Simulation summary

tetragonal IrPdBaSi2 (space group I-4m2)
functional: PET-OMat-S (machine-learned potential)
G_H: 30.00 GPa
Young's modulus (Voigt–Reuss–Hill average): 77.00 GPa
single-crystal elastic constant C11: 114.7 GPa
single-crystal elastic constant C12: 29.26 GPa
single-crystal elastic constant C13: 46.19 GPa
single-crystal elastic constant C33: 68.91 GPa

tetragonal CuNa3Cl4 (space group I-42m)
functional: PET-OMat-S (machine-learned potential)
G_H: 2.92 GPa
Young's modulus (Voigt–Reuss–Hill average): 8.39 GPa
single-crystal elastic constant C11: 24.74 GPa
single-crystal elastic constant C12: 21.85 GPa
single-crystal elastic constant C13: 21.89 GPa
single-crystal elastic constant C33: 23.49 GPa

monoclinic PbCaRb2O4 (space group P2/m)
functional: SevenNet-l3i5 (machine-learned potential)
G_H: 35.38 GPa
Young's modulus (Voigt–Reuss–Hill average): 89.94 GPa
ω_max(Γ) of the simulation cell: 448.3 cm-1
VRH Poisson's ratio: 0.271
isotropic aggregate V_P: 4.442 km s⁻¹
isotropic aggregate V_S: 2.490 km s⁻¹

Mn2FeZnC (space group P4/mmm)
functional: PET-OMat-S (machine-learned potential)
G_H: 70.68 GPa
Young's modulus (Voigt–Reuss–Hill average): 183.1 GPa
single-crystal elastic constant C11: 275.4 GPa
single-crystal elastic constant C12: 54.28 GPa
single-crystal elastic constant C13: 90.48 GPa
single-crystal elastic constant C33: 331.1 GPa

monoclinic Ga2AgRh3 (space group P2/m)
functional: SevenNet-l3i5 (machine-learned potential)
G_H: 41.87 GPa
Young's modulus (Voigt–Reuss–Hill average): 116.2 GPa
VRH Poisson's ratio: 0.388
isotropic aggregate V_P: 4.681 km s⁻¹
isotropic aggregate V_S: 2.004 km s⁻¹
Debye temperature from elastic wave velocities: 274.9 K

rhombohedral In5P3As2 (space group R-3m)
functional: SevenNet-0 (machine-learned potential)
G_H: 36.41 GPa
Young's modulus (Voigt–Reuss–Hill average): 93.85 GPa
single-crystal elastic constant C11: 119.5 GPa
single-crystal elastic constant C12: 47.29 GPa
single-crystal elastic constant C13: 53.21 GPa
single-crystal elastic constant C33: 119.9 GPa

Cu2SnCl6 (space group R-3)
functional: DFT (LDA)
G_H: 13.14 GPa
Young's modulus (Voigt–Reuss–Hill average): 34.43 GPa
single-crystal elastic constant C11: 66.07 GPa
single-crystal elastic constant C12: 32.75 GPa
single-crystal elastic constant C13: 15.84 GPa

tetragonal HfGeO4 (space group P4/nbm)
functional: MACE-MPA-0 (machine-learned potential)
G_H: 79.04 GPa
Young's modulus (Voigt–Reuss–Hill average): 212.7 GPa
ω_max(Γ) of the simulation cell: 756.9 cm-1
VRH Poisson's ratio: 0.346
isotropic aggregate V_P: 6.322 km s⁻¹
isotropic aggregate V_S: 3.071 km s⁻¹

B2 MoW (space group Pm-3m), 1 + 1 superlattice
functional: PET-OMAD-S (machine-learned potential)
G_H: 107.7 GPa
Young's modulus (Voigt–Reuss–Hill average): 286.2 GPa
VRH Poisson's ratio: 0.329
isotropic aggregate V_P: 5.310 km s⁻¹
isotropic aggregate V_S: 2.680 km s⁻¹
Debye temperature from elastic wave velocities: 358.8 K

ZrNbP2 (space group R3m)
functional: MACE-MPA-0 (machine-learned potential)
G_H: 71.80 GPa
Young's modulus (Voigt–Reuss–Hill average): 176.7 GPa
single-crystal elastic constant C11: 185.7 GPa
single-crystal elastic constant C12: 35.49 GPa
single-crystal elastic constant C13: 89.33 GPa
single-crystal elastic constant C33: 204.0 GPa

hexagonal Rh3Ta (space group P6_3/mmc)
functional: SevenNet-0 (machine-learned potential)
G_H: 43.30 GPa
Young's modulus (Voigt–Reuss–Hill average): 122.8 GPa
single-crystal elastic constant C11: 309.7 GPa
single-crystal elastic constant C12: 209.2 GPa
single-crystal elastic constant C13: 217.8 GPa
single-crystal elastic constant C33: 324.9 GPa

tetragonal BiIr2Zr2Sb (space group P-4m2)
functional: PET-OMAD-S (machine-learned potential)
G_H: 51.70 GPa
Young's modulus (Voigt–Reuss–Hill average): 138.1 GPa
single-crystal elastic constant C11: 214.3 GPa
single-crystal elastic constant C12: 99.96 GPa
single-crystal elastic constant C13: 107.2 GPa
single-crystal elastic constant C33: 202.3 GPa

InCo2AsP (space group Fmm2)
functional: MACE-MPA-0 (machine-learned potential)
remark: doubtful: it relaxed to a cell whose proportions differ from the given one's by over 8%
G_H: 13.20 GPa
Young's modulus (Voigt–Reuss–Hill average): 37.61 GPa
single-crystal elastic constant C11: 121.3 GPa
single-crystal elastic constant C12: 106.9 GPa
single-crystal elastic constant C13: 65.18 GPa
single-crystal elastic constant C33: 82.73 GPa

hexagonal CuBaSb (space group P6_3/mmc)
functional: DFT-PBEsol
G_H: 31.50 GPa
Young's modulus (Voigt–Reuss–Hill average): 78.20 GPa
single-crystal elastic constant C11: 105.1 GPa
single-crystal elastic constant C12: 32.05 GPa
single-crystal elastic constant C13: 30.77 GPa
single-crystal elastic constant C33: 66.84 GPa

K2Sb2SSe3 (space group P1)
functional: PET-OMAD-S (machine-learned potential)
G_H: 7.68 GPa
Young's modulus (Voigt–Reuss–Hill average): 19.84 GPa
VRH Poisson's ratio: 0.291
isotropic aggregate V_P: 2.576 km s⁻¹
isotropic aggregate V_S: 1.398 km s⁻¹
Debye temperature from elastic wave velocities: 147.5 K

rhombohedral ZnSiO3 (space group R-3c)
functional: rigid-ion Morse (force field)
G_H: 102.2 GPa
Young's modulus (Voigt–Reuss–Hill average): 270.1 GPa
single-crystal elastic constant C11: 451.9 GPa
single-crystal elastic constant C12: 264.7 GPa
single-crystal elastic constant C13: 102.9 GPa
single-crystal elastic constant C33: 442.7 GPa

cubic AuCuV6 (space group Pm-3)
functional: MACE-MPA-0 (machine-learned potential)
G_H: 43.36 GPa
Young's modulus (Voigt–Reuss–Hill average): 117.3 GPa
single-crystal elastic constant C11: 191.4 GPa
single-crystal elastic constant C12: 103.6 GPa
single-crystal elastic constant C44: 43.00 GPa
VRH Poisson's ratio: 0.353

orthorhombic NiHf3C (space group Cmcm)
functional: PET-OMAD-S (machine-learned potential)
G_H: 77.20 GPa
Young's modulus (Voigt–Reuss–Hill average): 198.3 GPa
VRH Poisson's ratio: 0.285
isotropic aggregate V_P: 4.478 km s⁻¹
isotropic aggregate V_S: 2.456 km s⁻¹
Debye temperature from elastic wave velocities: 325.4 K

rhombohedral SrCl2 (space group R-3m)
functional: rev-vdW-DF2
G_H: 8.00 GPa
Young's modulus (Voigt–Reuss–Hill average): 21.07 GPa
single-crystal elastic constant C11: 42.20 GPa
single-crystal elastic constant C12: 17.47 GPa
single-crystal elastic constant C13: 14.83 GPa
experiment: SrCl2 (fluorite, Fm-3m): shear modulus = 16.1 GPa

monoclinic Ga4In2Te3Se3 (space group Cm)
functional: MACE-MPA-0+D3(BJ) (machine-learned potential)
G_H: 14.34 GPa
Young's modulus (Voigt–Reuss–Hill average): 36.48 GPa
VRH Poisson's ratio: 0.272

cubic Ru7MnTa4Hf4 (space group P-43m)
functional: SevenNet-l3i5 (machine-learned potential)
G_H: 38.93 GPa
Young's modulus (Voigt–Reuss–Hill average): 110.4 GPa
ω_max(Γ) of the simulation cell: 183.3 cm-1
energy relative to the composition-weighted average of HfTaMn2 and HfTaRu2 in their Fm-3m forms: -40.04 meV atom⁻¹
VRH Poisson's ratio: 0.418
isotropic aggregate V_P: 4.447 km s⁻¹

AlIn5N6 (space group R3)
functional: DFT-PBEsol
G_H: 61.80 GPa
Young's modulus (Voigt–Reuss–Hill average): 162.2 GPa
single-crystal elastic constant C11: 234.0 GPa
single-crystal elastic constant C12: 109.5 GPa
single-crystal elastic constant C13: 91.61 GPa

orthorhombic PtCoZr2 (space group Pmc2_1)
functional: MACE-MPA-0 (machine-learned potential)
G_H: 40.04 GPa
Young's modulus (Voigt–Reuss–Hill average): 109.9 GPa
VRH Poisson's ratio: 0.373
isotropic aggregate V_P: 4.429 km s⁻¹
isotropic aggregate V_S: 1.994 km s⁻¹
Debye temperature from elastic wave velocities: 255.5 K

trigonal WHf2S3Se3 (space group P3m1)
functional: r2SCAN+rVV10
G_H: 29.16 GPa
Young's modulus (Voigt–Reuss–Hill average): 70.37 GPa
single-crystal elastic constant C11: 143.2 GPa
single-crystal elastic constant C12: 29.07 GPa
single-crystal elastic constant C13: 10.22 GPa
single-crystal elastic constant C33: 41.88 GPa